With HSE06 + spin-orbit coupling, we obtain for holes in gunningite (ZnSO4·H2O) an absolute Seebeck coefficient S(T = 600 K) at doping level N = 1e+18 cm⁻³ of 750 μV/K, an absolute Seebeck coefficient S(T = 600 K) at doping level N = 1e+19 cm⁻³ of 552 μV/K, an absolute Seebeck coefficient S(T = 600 K) at doping level N = 1e+20 cm⁻³ of 356 μV/K and an absolute Seebeck coefficient S(T = 600 K) at doping level N = 1e+21 cm⁻³ of 175 μV/K. With HSE06 + spin-orbit coupling, we obtain for holes in ZnIn2SeS3 in No. 10 an absolute Seebeck coefficient S(T = 600 K) at doping level N = 1e+18 cm⁻³ of 601 μV/K, an absolute Seebeck coefficient S(T = 600 K) at doping level N = 1e+19 cm⁻³ of 404 μV/K, an absolute Seebeck coefficient S(T = 600 K) at doping level N = 1e+20 cm⁻³ of 220 μV/K and an absolute Seebeck coefficient S(T = 600 K) at doping level N = 1e+21 cm⁻³ of 98 μV/K.